## magnesium sulfate (Cmcm, No. 63), 600 K
r²SCAN results
lattice thermal conductivity (κ$_l$) along [100]: 6.0 W m-1 K-1
lattice thermal conductivity along the b axis: 3.9 W m-1 K-1
lattice part of the thermal conductivity along c: 3.5 W m-1 K-1

## Cu2InBSe4 (I-4), at 300 K
r²SCAN results
κ$_L$: 3.3 W m-1 K-1
lattice thermal conductivity κ$_{pure}$ of isotopically pure material: 3.4 W m-1 K-1
κ$_L$ at 100 nm grain size: 1.8 W m-1 K-1
phononic thermal diffusivity: 1.8 mm²/s
C$_V$/V: 1.83 MJ/(m³ K)
heat-capacity-weighted anharmonic phonon linewidth as a percentage of frequency: 3.1

## BaV$_2$SiO$_8$ (P$\bar{3}$, No. 147), 300 K
r²SCAN results
κ$_L$: 3.0 W m-1 K-1
lattice thermal conductivity κ$_{pure}$ of isotopically pure material: 3.0 W m-1 K-1
κ$_L$ at 100 nm grain size: 2.6 W m-1 K-1
phononic thermal diffusivity: 1.4 mm²/s
C$_V$/V: 2.10 MJ/(m³ K)
heat-capacity-weighted anharmonic phonon linewidth as a percentage of frequency: 2.9

## HgGaSbTe (R3m, No. 160), 300 K
r²SCAN+rVV10 results
lattice thermal conductivity (κ$_l$) along [100]: 2.2 W m-1 K-1
lattice thermal conductivity along the b axis: 2.2 W m-1 K-1
lattice part of the thermal conductivity along c: 1.2 W m-1 K-1